Calculated properties

When Fe2P-type dinickel phosphide is calculated with DFT (LDA), the magnetic moment is 0.00 μB per formula unit.
We ran DFT-r2SCAN on orthorhombic Na2InPuF8 (Pmmm, No. 47) and found that its net moment is 5.00 μB per formula unit.
When YIn3O6 (P31m) is calculated with DFT-r2SCAN, the net magnetic moment per formula unit is 0.00 μB.
We ran DFT-r2SCAN on orthorhombic MoMnC (Pna2_1, No. 33) and found that its net magnetic moment is 0.00 μB/formula unit.
When orthorhombic MgIrGa (Pnma, No. 62) is calculated with DFT-r2SCAN, the magnetic moment per formula unit is 0.00 μB.
When Ta6Os3Cu (P4/mmm) is calculated with DFT-PBE, the net moment per formula unit is 0.00 μB.
We ran DFT-PBE on Fe2Hg2Zn9 (I-43m) (remark: another spin order may be lower) and found that its magnetic moment is 3.89 μB per formula unit.
When rhombohedral LuCoFeO4 (R3m, No. 160) is calculated with DFT-PBE (remark: another spin order may be lower), the total magnetic moment is 7.97 μB/formula unit.
When monoclinic scandium(III) tellurite (Sc2(TeO3)3) (P2_1/c, No. 14) is calculated with DFT-r2SCAN, the magnetic moment is 0.00 μB per formula unit.
We ran DFT-HSE06 on monoclinic Ag2S3 (C2/c, No. 15) and found that its magnetic moment is 0.00 μB/formula unit.
When monoclinic Ni3PdAg (C2/c, No. 15) is calculated with BLYP (remark: another spin order may be lower), the magnetic moment is 1.9 μB per formula unit.
We ran optB86b-vdW on orthorhombic FeNi3B2 (Fmm2, No. 42) and found that its magnetic moment is 1.73 μB per formula unit.
When tetragonal Ca4Al2Mn2O11 (P4/mmm, No. 123) is calculated with HSEsol (remark: not the ground state), the net magnetic moment is 6.00 μB per formula unit.
We ran vdW-DF-cx on trigonal La2PI2 (P-3m1, No. 164) and found that its net moment is 0.00 μB per formula unit.
When tetragonal RuPdZnTe (P-4m2, No. 115) is calculated with DFT-r2SCAN, the magnetic moment per formula unit is 0.00 μB.
We ran r²SCAN+rVV10 on trigonal Hf2In3C (P-3m1, No. 164) and found that its net magnetic moment is 0.00 μB per formula unit.
When cubic TaVRuAl (F-43m, No. 216) is calculated with v2-sregTM, the magnetic moment per formula unit is 2.94 μB.
We ran DFT-r2SCAN on CsCl-type AuCd and found that its net moment is 0.00 μB per formula unit.
When VF3 (Pm-3m) is calculated with vdW-DF-cx, the total magnetic moment is 2.0 μB per formula unit.
We ran DFT-r2SCAN on monoclinic KV2Br2Cl4 (C2, No. 5) (remark: another spin order may be lower) and found that its total magnetic moment is 5.00 μB/formula unit.
When rhombohedral CsErS2 (R-3m, No. 166) is calculated with DFT-HSE06 (remark: other calculations of this phase find no net moment), the net moment is 3.0 μB per formula unit.
We ran DFT-PBEsol on orthorhombic LuB2C2 (Pbam, No. 55) and found that its magnetic moment per formula unit is 0.00 μB.
We ran DFT-r2SCAN on tetragonal Y3Ni3C2 (P-4m2, No. 115) and found that its net magnetic moment per formula unit is 0.00 μB.
We ran r²SCAN+rVV10 on Be4MnN4F (I-4) and found that its magnetic moment per formula unit is 2.0 μB.